* CoPS in Pbca, holes: HSE06 with spin–orbit coupling 300 K Seebeck coefficient when doped to 1e+18 carriers per cubic centimeter 515 μV/K, 300 K Seebeck coefficient when doped to 1e+19 carriers per cubic centimeter 319 μV/K, 300 K Seebeck coefficient when doped to 1e+20 carriers per cubic centimeter 140 μV/K, 300 K Seebeck coefficient when doped to 1e+21 carriers per cubic centimeter 37 μV/K